## Co3PtN [Pm-3m, cubic]
DFT (r2SCAN) results
unit-cell volume: 54.45 Å³
number of formula units Z: 1

## LaO2 [Amm2]
DFT (r2SCAN) results
unit-cell volume (12 atoms): 186.0 Å³
volume per atom: 15.50 Å³

## fluorite-type CoSi2 [Fm-3m]
vdW-DF-cx results
unit-cell volume (12 atoms): 153.6 Å³

## BiSbTeSe2 [R3m, rhombohedral]
r2SCAN+rVV10 results
unit-cell volume (hexagonal axes, 15 atoms): 449.2 Å³
volume per atom: 29.95 Å³

## ordered CaSn0.5Ge0.5S2 [P2/m, monoclinic]
hybrid DFT (HSE06) results
unit-cell volume: 184.6 Å³
number of atoms in the cell: 8

## PbSnS2 [P4mm, tetragonal]
rev-vdW-DF2 results
remark: doubtful
unit-cell volume: 101.8 Å³
number of formula units Z: 1

## TiMo7S16 [Cm, monoclinic]
r2SCAN+D4 results
unit-cell volume: 866.9 Å³
number of atoms in the cell: 48
volume per atom: 18.06 Å³

## Ba12Zr9Mo2O36 [R-3m, rhombohedral]
DFT (r2SCAN) results
unit-cell volume (hexagonal axes): 2604 Å³
number of formula units Z: 3

## CdHg2Te3 [P3m1]
Stillinger-Weber (force field) results
unit-cell volume (6 atoms): 202.8 Å³

## EuGa2 [P6/mmm, hexagonal]
DFT-PBE results
unit-cell volume: 71.91 Å³
number of atoms in the cell: 3

## Au3SF2 [Immm, orthorhombic]
DFT-PBEsol results
unit-cell volume: 201.6 Å³
number of atoms in the cell: 12

## Cs2AuRhF6 [Fm-3m, cubic]
WC results
unit-cell volume: 675.8 Å³
number of formula units Z: 4

## W4Nb2C3Si3 [P3m1]
TM results
unit-cell volume (Z = 1): 153.7 Å³

## Pd3Au2AgIn2 [R3m, rhombohedral]
DFT-PBEsol results
unit-cell volume (hexagonal axes): 399.8 Å³
number of atoms in the cell: 24
volume per atom: 16.66 Å³

## La5Al4Br4 [I4/mcm, tetragonal]
r2SCAN+rVV10 results
unit-cell volume (52 atoms): 1382 Å³

## Cd4SeTe2S [Pm]
DFT (r2SCAN) results
unit-cell volume: 248.4 Å³
number of atoms in the cell: 8
volume per atom: 31.05 Å³